Calculated properties

compound  symmetry  method  remark  result
A15 Mo3Ga  Pm-3n, #223  PET-OMAD-S (machine-learned potential)  -  unit cell volume 118.4 Å³; number of atoms in the cell 8
NbW3RuC5  P3m1  PBEsol  -  cell volume (10 atoms) 103.5 Å³; volume per atom 10.35 Å³
hexagonal Y3AgSiSe7  P63, #173  r2SCAN  -  volume of the unit cell (24 atoms) 567.4 Å³
laurionite-type SrHOI  -  r2SCAN  -  volume of the unit cell 357.5 Å³; number of atoms in the cell 16; volume per atom 22.34 Å³
CdZnCl4  C2/m  PET-OMAD-S+D3(BJ) (machine-learned potential)  -  unit cell volume 258.7 Å³; number of formula units Z 2
tetragonal AgScTe2  P-4m2, #115  PET-OMat-S (machine-learned potential)  -  cell volume V (Z = 1) 138.1 Å³
monoclinic Cd3Zn2Se3STe  Cm, #8  PBEsol  -  unit-cell volume 518.7 Å³; number of formula units Z 2
orthorhombic Co6Pd3PtNi6  Fmm2, #42  EAM (force field)  -  unit cell volume 767.9 Å³; number of formula units Z 4
monoclinic VAl4  P21/m, #11  r2SCAN  -  volume of the conventional unit cell (40 atoms) 590.8 Å³
trigonal Cd2Pb2STe3  P3m1, #156  vdW-DF3-opt1  -  unit cell volume 294.2 Å³; number of formula units Z 1
orthorhombic YScPt4Zn6  Immm, #71  PBEsol  -  unit cell volume 391.0 Å³; number of formula units Z 2
CsNaCdTe2  I-4m2  PET-OMAD-S (machine-learned potential)  -  unit cell volume (Z = 2) 349.3 Å³
tetragonal VAl2  I4/mmm, #139  LDA  not the ground state; doubtful  volume of the unit cell 84.79 Å³; number of formula units Z 2
tetragonal Cs4Sb2IBr2Cl9  I-4m2, #119  r2SCAN  -  cell volume 2488 Å³; number of atoms in the cell 72
monoclinic Cd2HgIn3Sb3S3  Cm, #8  r2SCAN  -  unit cell volume 736.1 Å³; number of formula units Z 2; volume per atom 30.67 Å³
orthorhombic CSi7  Amm2, #38  Tersoff (force field)  -  cell volume 274.7 Å³; number of formula units Z 2; volume per atom 17.17 Å³
L10 FePt  P4/mmm, #123  MEAM (force field)  -  unit-cell volume (Z = 1) 26.67 Å³
monoclinic BaSr3Mg2As3P  Cm, #8  mBEEF  -  unit cell volume 589.5 Å³; number of atoms in the cell 20
tetragonal B2NAs  I-42d, #122  r2SCAN  -  volume of the conventional unit cell 149.5 Å³; number of formula units Z 4
zinc-blende GaSb  F-43m  r²SCAN+D4  -  unit cell volume 227.9 Å³; number of atoms in the cell 8
monoclinic Hf5WMo2N8  Pm, #6  PET-OMat-S (machine-learned potential)  -  volume of the unit cell (Z = 1) 178.7 Å³; volume per atom 11.17 Å³
trigonal In2Ga4As3Sb3  P31m, #157  PET-OMat-S+D3(BJ) (machine-learned potential)  -  volume of the conventional unit cell 332.3 Å³; number of formula units Z 1
tetragonal Ta2AuAl  P4mm, #99  EAM (force field)  doubtful: it relaxed to a cell whose proportions differ from the given one's by over 8%  unit cell volume (4 atoms) 70.60 Å³
Pt2AgB  R3m  AM05  -  cell volume (hexagonal axes) 166.8 Å³; number of atoms in the cell 12